Calculated properties

Task: estimate the r2SCAN result for a-W₆₂Ni₁₄Nb₁₃Mo₁₁ (remark: a learned potential made the glass; some cells are partly ordered; not converged).
Answer: thermoelectric power at 300 K 3.5 μV/K

Q: What does r2SCAN give for a-W₅₃Zr₂₈Al₁₄Cu₅ (remark: a learned potential made the glass; not converged)?
A: The thermoelectric power at 300 K is 1.8 μV/K.

Task: estimate the r2SCAN result for a-Ni₅₂Hf₃₅Al₁₃ (remark: a learned potential made the glass; some cells are partly ordered; not converged).
Answer: thermoelectric power at 300 K 3.3 μV/K